First-principles data

We ran DFT-PBEsol on CdZnPd4Mg6Si4 in Cm and found that its unit cell volume is 533.6 Å³ and its number of formula units Z is 2.

We ran HSE12 on the Ta-Mo compound Ta4Mo3 in P6/mmm and found that its unit cell volume is 121.4 Å³ and its number of formula units Z is 1.

When Ba3Ir2O9 in P63/mmc is calculated with DFT-r2SCAN, the volume of the unit cell is 408.5 Å³, the number of atoms in the cell is 28 and the volume per atom is 14.59 Å³.

We ran DFT-r2SCAN on VNb2TaO8 in Imm2 (remark: not the ground state) and found that its cell volume is 277.2 Å³ and its number of formula units Z is 2.

We ran DFT-r2SCAN on the Hf-Ir-Al compound HfIrAl in P-62m and found that its volume of the conventional unit cell is 153.2 Å³ and its number of atoms in the cell is 9.

We ran PET-OMAD-S (machine-learned potential) on NaCuCo2O4 in P-1 and found that its unit cell volume is 73.77 Å³ and its number of formula units Z is 1.

When NiPS3 in C2/m is calculated with PBE+U, the cell volume V (20 atoms) is 452.2 Å³ and the volume per atom is 22.61 Å³.

When SrCuSb2 (strontium copper antimonide) in Pnma is calculated with DFT-r2SCAN, the cell volume is 426.9 Å³ and the number of atoms in the cell is 16.

When the Co-Cu-In compound CoCuIn3 in P3m1 is calculated with DFT-PBEsol, the unit cell volume (Z = 1) is 88.90 Å³ and the volume per atom is 17.78 Å³.

We ran DFT-r2SCAN on the Fe-Co-Pt compound FeCoPt6 in P4/mmm and found that its unit-cell volume is 116.5 Å³ and its number of atoms in the cell is 8.

When cubic CaF2 is calculated with DFT-PBEsol, the volume of the unit cell (12 atoms) is 159.1 Å³.

We ran r2SCAN+rVV10 on TaNbS4 in P-6m2 and found that its volume of the conventional unit cell is 117.2 Å³ and its number of atoms in the cell is 6.

We ran r2SCAN+D3(BJ) on Ga2CdGeO6 in P-3m1 and found that its volume of the conventional unit cell is 115.5 Å³ and its number of atoms in the cell is 10.

We ran DFT-r2SCAN on Ba2In2O5 (barium indium oxide) in I-42m and found that its volume of the unit cell is 312.9 Å³ and its number of formula units Z is 2.

We ran DFT-r2SCAN on CaSiOSe2 in P2_12_12_1 and found that its unit cell volume (20 atoms) is 443.0 Å³.

When Al4SeS3 in Cm is calculated with HSE06+D3(BJ), the cell volume (16 atoms) is 347.2 Å³.

When PtNiGeSi in Pmc21 is calculated with MACE-MPA-0 (machine-learned potential), the unit cell volume (8 atoms) is 115.5 Å³.

We ran DFT-r2SCAN on Ag2Ga2Se3S in Fmm2 and found that its volume of the conventional unit cell is 680.2 Å³ and its number of formula units Z is 4.

We ran DFT-HSE06 on Cs2ScCl5 (cesium scandium chloride) in P4/mmm and found that its unit cell volume (8 atoms) is 293.6 Å³.

When As2Se3 in C2 is calculated with r2SCAN+rVV10, the unit cell volume is 533.4 Å³ and the number of atoms in the cell is 20.

When Sc2SeTe2 in R-3m is calculated with rVV10, the unit cell volume (hexagonal axes) is 420.6 Å³ and the number of formula units Z is 3.

We ran DFT-r2SCAN on the V-Cr compound V5Cr in Cmmm and found that its unit-cell volume (Z = 2) is 155.0 Å³.

We ran rev-vdW-DF2 on the Nb-V-Re compound NbVRe2 in Fm-3m and found that its volume of the unit cell is 241.8 Å³ and its number of atoms in the cell is 16.

We ran DFT-PBEsol on the Ti-Al compound TiAl in P-6m2 and found that its volume of the unit cell is 32.40 Å³ and its number of formula units Z is 1.